First-principles data

## CuHfIr (Imma)
r²SCAN results
K0: 215 GPa

## GaO6Sr2Ti (Fm-3m)
r²SCAN results
formation enthalpy: -2.83 eV per atom

## Mn3Ir2Sb3 (Imm2)
r²SCAN results
elastic shear modulus: 33 GPa
elastic modulus: 89 GPa

## AgBr6Tl2V (P-1)
r2SCAN+U+rVV10 results
E_above_hull: 17 meV per atom
density: 6.02 g/cm3
E_form (SOC): -0.840 eV per atom

## Mg2SbN (P63/mmc)
r²SCAN results
average Bader volume of Mg: 5.6 Å³
average Bader volume of Sb: 34.8 Å³
average Bader volume of N: 20.7 Å³

## NpO5S, two-dimensional (2D) nanosheet, +2.4% biaxial strain in its plane
N12 results
net magnetization: 0.14 μB/atom

## ordered SnSe1.5S0.5 (P-1), conduction-band electrons
r2SCAN+SOC results
remark: The undoped crystal's own electrons and holes change the coefficient by 10 μV/K or more up to 10¹⁸ per cm³ at 600 K and up to 10¹⁹ at 900 K, and the second set's often at heavier doping and lower temperature too. Those values hang on the gap, and on giving electrons and holes the same relaxation time. r2SCAN usually makes a gap too narrow. HSE06 gives these bands a gap of 1.06 eV
Seebeck coefficient at 600 K and a carrier concentration of 1e+18 cm⁻³: -543 μV/K
Seebeck coefficient at 600 K and a carrier concentration of 1e+19 cm⁻³: -362 μV/K
Seebeck coefficient at 600 K and a carrier concentration of 1e+20 cm⁻³: -176 μV/K
Seebeck coefficient at 600 K and a carrier concentration of 1e+21 cm⁻³: -47 μV/K

## TaNbCrMn (P4mm)
r²SCAN results
interband part of Im ε(ω) at a photon energy of 0.5 eV: 24
interband part of Im ε(ω) at a photon energy of 0.75 eV: 26
interband part of Im ε(ω) at a photon energy of 1 eV: 23
interband part of Im ε(ω) at a photon energy of 1.25 eV: 22
interband part of Im ε(ω) at a photon energy of 1.5 eV: 24
interband part of Im ε(ω) at a photon energy of 2 eV: 28

## GaRh4SiZn2 (P4/mmm)
r²SCAN results
principal EFG component Vzz at the Si site: 0.09 ×10²¹ V/m²
η of the EFG at Si: 0.00

## NbVSb4 (Cm)
HISS results
calculated VBM–CBM gap: 0.00 eV

## CuNiPt2 (Pmmm)
PBEsol+DMFT results
maximum dynamically screened moment of a d shell in the paramagnetic state: 0.398 Bohr magnetons
highest instantaneous on-site magnetic moment of the d electrons: 1.055 Bohr magnetons
QP mass enhancement: 1.478

## Cu15La16MnSb32 (I-42m)
PBEsol results
elastic shear modulus: 34 GPa
elastic modulus: 88 GPa

## CuGaPt4(100) surface (C2/m), 16.5 Å film
r2SCAN+SOC results
remark: doubtful: it includes the strain energy of another functional's geometry
E_surf: 1.82 J m-2

## CuHfZn11 (C2/m)
r²SCAN results
hafnium 5d occupation number per atom: 3.9
hafnium 5d band centre (filled states only, Fermi level at zero): -2.14 eV
copper 3d occupation number per atom: 9.8
copper 3d band centre (filled states only, Fermi level at zero): -3.71 eV
zinc 3d occupation number per atom: 10
zinc 3d band centre (filled states only, Fermi level at zero): -7.92 eV

## NSi3Ti5 (P63/mcm)
r²SCAN results
g(EF): 0.43 per eV per atom

## Ag3Bi3S8Sn (R-3m)
r²SCAN results
vibrational free energy at 50 K: 25 meV per atom
vibrational free energy at 100 K: 18 meV per atom
vibrational free energy at 200 K: -7 meV per atom
vibrational free energy at 298 K: -44 meV per atom
vibrational free energy at 600 K: -199 meV per atom
vibrational free energy at 1000 K: -465 meV per atom